{"compound": "AlBP2", "space_group": "P3m1", "system": "+1% (11-20) biaxial strain", "method": "DFT-PBEsol", "bulk modulus [GPa]": 101}
{"compound": "CaHSeI", "space_group": "Ima2", "method": "r2SCAN+rVV10", "bulk modulus [GPa]": 18}